Task: estimate the r2SCAN+rVV10 result for Ge5As2Te8 (P-3m1, trigonal) (remark: has imaginary modes).
Answer: frequency of the most unstable phonon mode -90 cm-1

Task: estimate the r²SCAN result for Ba3Lu2O6 (I4/mmm) (remark: has imaginary modes).
Answer: frequency of the most unstable phonon mode -32 cm-1, upper limit of the phonon spectrum 670 cm-1 and highest zone-centre LO frequency 648 cm-1

Q: What does r²SCAN give for Ba2NbN3 (Cmce) (remark: has imaginary modes)?
A: The frequency of the most unstable phonon mode is -78 cm-1 and the upper limit of the phonon spectrum is 929 cm-1.

Q: What does r²SCAN give for In2Ir (Fddd, orthorhombic) (remark: has imaginary modes)?
A: The frequency of the most unstable phonon mode is -28 cm-1 and the upper limit of the phonon spectrum is 213 cm-1.

Task: estimate the r2SCAN+U result for CoBaTe2O8 (C2/m, monoclinic) (remark: has imaginary modes).
Answer: frequency of the most unstable phonon mode -42 cm-1, upper limit of the phonon spectrum 827 cm-1 and highest zone-centre LO frequency 824 cm-1